DFT results

r2SCAN + SOC gives C4H8Cl2N8Zn [P-1] a valence spin splitting of 0.00 meV, a valence spin splitting coefficient α of 0.00 eV Å, a conduction spin splitting of 0.00 meV and a conduction spin splitting coefficient α of 0.00 eV Å.
r2SCAN + SOC predicts that NaGa₄I₅ [I4/m, no. 87] has a valence spin splitting of 0.00 meV, a valence spin splitting coefficient α of 0.00 eV Å, a conduction spin splitting of 0.00 meV and a conduction spin splitting coefficient α of 0.00 eV Å.
r2SCAN + SOC predicts that monoclinic Cd(OH)₂ has a valence spin splitting of 11 meV, a valence spin splitting coefficient α of 0.11 eV Å and a conduction spin splitting of 0.00 meV.
r2SCAN + SOC predicts that BaSbF7 [P21/c] has a valence spin splitting of 0.00 meV, a valence spin splitting coefficient α of 0.00 eV Å, a conduction spin splitting of 0.00 meV and a conduction spin splitting coefficient α of 0.00 eV Å.
r2SCAN + SOC gives KTeOF₃ [P4₂/n, no. 86] a valence spin splitting of 0.00 meV, a valence spin splitting coefficient α of 0.00 eV Å, a conduction spin splitting of 0.00 meV and a conduction spin splitting coefficient α of 0.00 eV Å.
r2SCAN + SOC predicts that IrF3 [R-3c] has a valence spin splitting of 0.00 meV, a valence spin splitting coefficient α of 0.00 eV Å, a conduction spin splitting of 0.00 meV and a conduction spin splitting coefficient α of 0.00 eV Å.
r2SCAN + SOC predicts that C₇H₈N₂O₃S [P1̄, no. 2] has a valence spin splitting of 0.00 meV, a valence spin splitting coefficient α of 0.00 eV Å, a conduction spin splitting of 0.00 meV and a conduction spin splitting coefficient α of 0.00 eV Å.
r2SCAN + SOC gives InGaF4 [C2/c] a valence spin splitting of 0.00 meV, a valence spin splitting coefficient α of 0.00 eV Å, a conduction spin splitting of 0.00 meV and a conduction spin splitting coefficient α of 0.00 eV Å.
r2SCAN + SOC predicts that Cs₂RbTlI₄ [P2/m, no. 10] has a valence spin splitting of 0.00 meV, a valence spin splitting coefficient α of 0.00 eV Å, a conduction spin splitting of 0.00 meV and a conduction spin splitting coefficient α of 0.00 eV Å.
r2SCAN + SOC gives C₄H₄N₄O [P2₁/c, no. 14] a valence spin splitting of 0.00 meV, a valence spin splitting coefficient α of 0.00 eV Å, a conduction spin splitting of 0.00 meV and a conduction spin splitting coefficient α of 0.00 eV Å.
r2SCAN + SOC predicts that Y4N2Te2Se [C2/m] has a valence spin splitting of 0.00 meV, a valence spin splitting coefficient α of 0.00 eV Å, a conduction spin splitting of 0.00 meV and a conduction spin splitting coefficient α of 0.00 eV Å.
r2SCAN + SOC predicts that Fr₂RbTlCl₆ [Fm3̄m, no. 225] has a valence spin splitting of 0.00 meV, a valence spin splitting coefficient α of 0.00 eV Å, a conduction spin splitting of 0.00 meV and a conduction spin splitting coefficient α of 0.00 eV Å.
r2SCAN + SOC gives CaPO3F·2H2O [P-1] a valence spin splitting of 0.00 meV, a valence spin splitting coefficient α of 0.00 eV Å, a conduction spin splitting of 0.00 meV and a conduction spin splitting coefficient α of 0.00 eV Å.
r2SCAN + SOC gives KSnBi [P63mc] a valence spin splitting of 98 meV and a conduction spin splitting of 110 meV.
r2SCAN + SOC gives YBi₃V₄O₁₆ [C222, no. 21] a valence spin splitting of 4 meV and a conduction spin splitting of 40 meV.
r2SCAN + SOC predicts that Ca2BiScO6 [P21/c] has a valence spin splitting of 0.00 meV, a valence spin splitting coefficient α of 0.00 eV Å, a conduction spin splitting of 0.00 meV and a conduction spin splitting coefficient α of 0.00 eV Å.
r2SCAN + SOC gives NaTlZrF₆ [P3̄1c, no. 163] a valence spin splitting of 0.00 meV, a valence spin splitting coefficient α of 0.00 eV Å, a conduction spin splitting of 0.00 meV and a conduction spin splitting coefficient α of 0.00 eV Å.
r2SCAN + SOC gives C₁₅H₁₀ClFO [P1̄, no. 2] a valence spin splitting of 0.00 meV, a valence spin splitting coefficient α of 0.00 eV Å, a conduction spin splitting of 0.00 meV and a conduction spin splitting coefficient α of 0.00 eV Å.
r2SCAN + SOC predicts that C₈H₂₀Cl₃NPd [Immm, no. 71] has a valence spin splitting of 0.00 meV, a valence spin splitting coefficient α of 0.00 eV Å, a conduction spin splitting of 0.00 meV and a conduction spin splitting coefficient α of 0.00 eV Å.
r2SCAN + SOC gives C11H11N3O [P21] a valence spin splitting of 0.00 meV and a conduction spin splitting of 0.00 meV.
r2SCAN + SOC gives NaBa2AgO4 [P4/mmm] a valence spin splitting of 0.00 meV, a valence spin splitting coefficient α of 0.00 eV Å, a conduction spin splitting of 0.00 meV and a conduction spin splitting coefficient α of 0.00 eV Å.
r2SCAN + SOC gives C₁₃H₁₄F₃NO₃ [P2₁, no. 4] a valence spin splitting of 0.00 meV and a conduction spin splitting of 0.00 meV.
r2SCAN + SOC gives Cs3KZn2Cl8 [P-3m1] a valence spin splitting of 0.00 meV, a valence spin splitting coefficient α of 0.00 eV Å, a conduction spin splitting of 0.00 meV and a conduction spin splitting coefficient α of 0.00 eV Å.
r2SCAN + SOC predicts that C14H19CrNO2S2 [P-1] has a valence spin splitting of 0.00 meV, a valence spin splitting coefficient α of 0.00 eV Å, a conduction spin splitting of 0.00 meV and a conduction spin splitting coefficient α of 0.00 eV Å.
r2SCAN + SOC gives AcBiTiO₆ [P3̄1c, no. 163] a valence spin splitting of 0.00 meV, a valence spin splitting coefficient α of 0.00 eV Å, a conduction spin splitting of 0.00 meV and a conduction spin splitting coefficient α of 0.00 eV Å.
r2SCAN + SOC predicts that TlPb₂Br₅ [I4/mcm, no. 140] has a valence spin splitting of 0.00 meV, a valence spin splitting coefficient α of 0.00 eV Å, a conduction spin splitting of 0.00 meV and a conduction spin splitting coefficient α of 0.00 eV Å.
r2SCAN + SOC predicts that Sn3GeS6 [P21/m] has a valence spin splitting of 0.00 meV, a valence spin splitting coefficient α of 0.00 eV Å, a conduction spin splitting of 0.00 meV and a conduction spin splitting coefficient α of 0.00 eV Å.
r2SCAN + SOC predicts that C11H16Cl2N2OPd [C2] has a valence spin splitting of 2 meV and a conduction spin splitting of 0.00 meV.
r2SCAN + SOC predicts that C10H14N2O4 [P-1] has a valence spin splitting of 0.00 meV, a valence spin splitting coefficient α of 0.00 eV Å, a conduction spin splitting of 0.00 meV and a conduction spin splitting coefficient α of 0.00 eV Å.
r2SCAN + SOC predicts that Cs₂PtHgH₆ [P3̄m1, no. 164] has a valence spin splitting of 0.00 meV, a valence spin splitting coefficient α of 0.00 eV Å, a conduction spin splitting of 0.00 meV and a conduction spin splitting coefficient α of 0.00 eV Å.
r2SCAN + SOC predicts that SrLaCuTe₃ [Pnma, no. 62] has a valence spin splitting of 0.00 meV, a valence spin splitting coefficient α of 0.00 eV Å, a conduction spin splitting of 0.00 meV and a conduction spin splitting coefficient α of 0.00 eV Å.
r2SCAN + SOC gives Ga2GeO5 [Pnnm] a valence spin splitting of 0.00 meV, a valence spin splitting coefficient α of 0.00 eV Å, a conduction spin splitting of 0.00 meV and a conduction spin splitting coefficient α of 0.00 eV Å.